K2Cu3(SeO3)4 (P-1); r²SCAN; C24: 0.0 GPa; C25: -2.1 GPa; C26: 1.3 GPa; C34: -5.9 GPa; C35: 0.2 GPa; C36: 1.6 GPa
C4H6ClCuN10 (P2/c); r2SCAN+rVV10; electron effective mass along [001]: 5.1 mₑ; m_e*[010]: 8.1 mₑ